Computed values

HSE06 predicts that TlCu2NbS4 (Ama2) has a conventional cell volume of 807.4 Å³, a number of atoms in the cell of 32 and a volume per atom of 25.23 Å³.

LDA gives Pt5InP (P4/mmm) a conventional cell volume (Z = 1) of 106.5 Å³.

PET-OMat-S (machine-learned potential) gives TiRhNi4 (F-43m) a unit-cell volume (Z = 4) of 290.4 Å³ and a volume per atom of 12.10 Å³.

revPBE gives BiPS4 (Ibca) a conventional cell volume of 2706 Å³ and a number of formula units Z of 16.

PBE predicts that Sr2HfZrO6 (C2/m) has a cell volume V (20 atoms) of 281.7 Å³ and a volume per atom of 14.08 Å³.

CHGNet 0.3.0 (machine-learned potential) gives kesterite-type Cu2MgSnS4 a cell volume of 335.4 Å³, a number of formula units Z of 2 and a volume per atom of 20.96 Å³.

r2SCAN predicts that ScSbO4 (P2/c) has a cell volume of 139.9 Å³, a number of formula units Z of 2 and a volume per atom of 11.66 Å³.

GFN1-xTB (tight binding) predicts that TiSi3C4 (P-4m2) has a unit cell volume (8 atoms) of 90.54 Å³.

r2SCAN+U+rVV10 predicts that CuHgO2 (C2/m) has a unit-cell volume of 105.0 Å³ and a number of formula units Z of 2.

PBEsol predicts that Ga3AlPAs3 (Pmm2) has a unit cell volume of 176.6 Å³ and a number of atoms in the cell of 8.

PBE predicts that delta-TiN has a conventional cell volume of 76.99 Å³ and a number of atoms in the cell of 8.

PBEsol predicts that Mo2Al2C (P63/mmc) has a unit cell volume of 142.9 Å³, a number of atoms in the cell of 10 and a volume per atom of 14.29 Å³.